Simulation summary

EuV$_{2}$O$_{6}$ [No. 12] | r²SCAN | second-order elastic constant C$_{44}$: 65.8 GPa | second-order elastic constant C$_{55}$: 44.9 GPa | second-order elastic constant C$_{66}$: 21.5 GPa | second-order elastic constant C$_{15}$: -26.7 GPa | second-order elastic constant C$_{25}$: 0.4 GPa | second-order elastic constant C$_{35}$: -27.5 GPa